* Ce2O2IBr [P4mm]: r²SCAN+U total spin moment per formula unit 2.00 μB
* Ni1 Si1 Ti4 [P4/mcc]: r²SCAN magnetic moment per formula unit 0.00 μB
* RbLiHgCl4 [Ama2]: r²SCAN+rVV10 total magnetic moment 0.00 μB per formula unit
* Sc2ZrGa [P4/mmm]: r²SCAN net magnetisation per formula unit 2.13 μ_B
* Rb2CaMgI6 [Fm-3m]: r²SCAN+rVV10 total magnetic moment 0.00 μB per formula unit
* Co1 Ge1 Mn1 [P6$_3$/mmc]: r²SCAN total magnetic moment 4.09 μB per formula unit
* Li3 Mn2 O5 [P$\bar{1}$]: r²SCAN+U net magnetisation per formula unit 7.0 μ_B
* Ni2 O5 Sc2 [Cmc2$_1$]: r²SCAN+U magnetic moment per formula unit 0.00 μB
* Cu2 Ge2 Y1 [I4/mmm]: r²SCAN magnetic moment 0.00 μB per formula unit
* zinc blende GaN [F$\bar{4}$3m]: r²SCAN total magnetic moment 0.00 μB/formula unit
* BaYCu2O5 [P4/mmm]: r²SCAN net magnetic moment 0.00 μB/formula unit
* Ca1 Fe1 Ra1 Se6 Sr1 [F$\bar{4}$3m]: PBEsol (remark: another spin order may be lower) magnetic moment 2.57 μB per formula unit